Calculated properties

At the AM05 level, karelianite (V2O3) (remark: doubtful: it includes the strain energy of another functional's geometry) shows a formation energy of -2.3 eV/atom. Experimentally, it has a formation enthalpy of -296 kcal/mol (298 K).

According to r2SCAN+rVV10, AgHg2AlSe4 (space group I-42m) has a density of 6.66 g/cm³, an energy above competing phases of 17 meV/atom and a cohesive energy of 2.87 eV/atom.

At the SevenNet-l3i5 (machine-learned potential) level, CuAgSn6 (space group R-3) (remark: without LO-TO splitting) shows a highest zone-center phonon frequency of 153 cm-1.

According to HSE06, Ca4Bi2S (space group I4/mmm) has a calculated band gap of 1.1 eV.

According to r2SCAN, the boron–boron complex (B_Si–B_Si) in hafnon (HfSiO4) (remark: the host may rearrange around B_Si–B_Si(+1); a lower state of B_Si–B_Si(+1) may be missing) has a binding energy (positive if they attract) (B_Si(0) + B_Si(+1) → B_Si–B_Si(+1)) of 1.10 eV.

According to HSE06, BaSrSi4O4N4 (space group P1) has an electronic permittivity of 3.29, a refractive index of 1.81, a birefringence of 0.058, a reflectance below the gap of 0.084 and an electronic polarisability of 19.4 Å³ per formula unit.

According to TASK, InGaB3N5 (space group Cm) has a calculated band gap of 3.1 eV.

At the r2SCAN level, Pd3BiSe (space group Imma) shows a permittivity at 633 nm (ε1) of -6.8 and a permittivity at 633 nm (ε2) of 17.